First-principles data

r²SCAN+rVV10 gives cubic Rb2TlAsF6 (Fm-3m) a total magnetic moment per formula unit of 0.00 μB.
r²SCAN+rVV10 gives hexagonal NaZnP (P63/mmc) a total magnetic moment of 0.00 μB per formula unit.
r²SCAN gives tetragonal Li3Mn4N4 (I-42m) a magnetic moment of 1.00 μB/formula unit.
HSE06 predicts that orthorhombic Sr2FeO3 (Immm) (remark: other calculations of this phase find no net moment) has a total magnetic moment of 4.00 μB per formula unit.